Computed values

We ran r²SCAN+U on Cu3CdTi4O12 (Im-3, cubic) and found that its frequency of the uppermost O NQR line is 0.469 MHz.
When Ra2AmIrO6 (Fm-3m, cubic) is calculated with r2SCAN, the frequency of the uppermost O NQR line is 1.41 MHz.